DFT results

Crystal; Symmetry; Theory; Remark; Result
S6SiV3; P6_3/mcm, hexagonal; r²SCAN; -; unit cell volume (Z = 2) 328.0 Å³
ordered Hg0.4Mg0.6S0.2Te0.1Se0.7; Pm, monoclinic; PBEsol; -; "cell volume V 541.6 Å³; number of atoms in the cell 20"
Cl3Zr; P6_3/mcm, hexagonal; r2SCAN+D3; -; "conventional cell volume 211.8 Å³; number of atoms in the cell 8; volume per atom 26.47 Å³"
B3Ir; P-6m2, hexagonal; r2SCAN+D3(BJ)+SOC; -; unit-cell volume (Z = 1) 33.65 Å³
MoSTe; Pmma, orthorhombic; r2SCAN+D4; -; "conventional cell volume 265.9 Å³; number of atoms in the cell 12"
CoNiRhRu; Cmm2, orthorhombic; PET-OMat-S (machine-learned potential); -; "unit cell volume (Z = 2) 103.3 Å³; volume per atom 12.91 Å³"
O4Sc3; Cmmm, orthorhombic; r2SCAN+rVV10; -; volume of the unit cell (14 atoms) 168.1 Å³
Ca3Ac2Si4; P21/c; r²SCAN; -; "unit cell volume 495.7 Å³; number of formula units Z 2; volume per atom 27.54 Å³"
As2Ge; Pbam, orthorhombic; r2SCAN+rVV10; -; "unit cell volume 576.0 Å³; number of atoms in the cell 24"
Ru12W; Im-3, cubic; PBEsol; -; "conventional cell volume 364.1 Å³; number of atoms in the cell 26"
CaCl6NaSb; P312, trigonal; HSE06; -; "unit-cell volume 259.1 Å³; number of formula units Z 1"
B5N4Sb; I-4, tetragonal; r²SCAN; -; "volume of the unit cell 160.2 Å³; number of formula units Z 2; volume per atom 8.008 Å³"
Ga4I5Tl; Immm, orthorhombic; r2SCAN+rVV10; -; "cell volume V 718.2 Å³; number of formula units Z 2"
As2Cu2K; I4/mmm, tetragonal; HSE06; -; "cell volume 189.4 Å³; number of formula units Z 2"
FeSiSe; Pmn21; r²SCAN; -; "unit cell volume (6 atoms) 87.36 Å³; volume per atom 14.56 Å³"
AlRu6Ti5; Immm, orthorhombic; r²SCAN; -; volume of the unit cell (24 atoms) 341.3 Å³
Fe3Mg3O16P4; P1, triclinic; r2SCANh; -; "unit-cell volume 321.1 Å³; number of atoms in the cell 26"
Nd2MgSnO6; P21/c; r²SCAN; -; "unit cell volume 253.0 Å³; number of atoms in the cell 20"
C8H16O5Sn; C2/c, monoclinic; r2SCAN+rVV10; -; cell volume (Z = 4) 1070 Å³
Be2Pb2SbP3; C2; r²SCAN; -; "unit cell volume 365.0 Å³; number of atoms in the cell 16"
Mg7Sn; P-6m2; LAK; -; "cell volume 180.3 Å³; number of formula units Z 1; volume per atom 22.54 Å³"
Co3NbRuTa; R3m, rhombohedral; r²SCAN; -; cell volume V (hexagonal axes, 18 atoms) 244.4 Å³
AlSbP2I2; P2/m; PET-MAD-S 1.6 (machine-learned potential); doubtful: it relaxed to a cell whose proportions differ from the given one's by over 8%; "volume of the conventional unit cell 164.4 Å³; number of formula units Z 1; volume per atom 27.40 Å³"
HgLi2Se3SnTe; Cm, monoclinic; r²SCAN; -; cell volume (Z = 2) 444.8 Å³